Computed values

SrMn2O3 in Immm by r²SCAN+U, quasi-harmonic to first order -> r2SCAN+U mean linear CTE at 300 K 13.8 ppm/K, linear expansion coefficient α averaged over 300–1000 K using r2SCAN with a Hubbard U correction 15.1 ppm/K, thermodynamic Grüneisen parameter at 300 K from r2SCAN with a Hubbard U correction 1.69, thermal pressure coefficient (∂P/∂T)_V at 300 K (r2SCAN+U) 4.56 MPa/K